First-principles data

Task: estimate the optB88-vdW result for BaSiF6 in R-3m.
Answer: unit-cell volume (hexagonal axes, Z = 3) 322.1 Å³

Task: estimate the MS-PBEl result for BaAuGa2Si in I4mm.
Answer: unit-cell volume 219.3 Å³ and number of formula units Z 2

Q: What does r2SCAN+rVV10 give for MnPSe3 in R-3?
A: The unit-cell volume (hexagonal axes) is 701.7 Å³ and the number of atoms in the cell is 30.

Task: estimate the DFT (r2SCAN) result for Zn3Mg3La2 in R3m.
Answer: unit-cell volume (hexagonal axes) 551.3 Å³ and number of formula units Z 3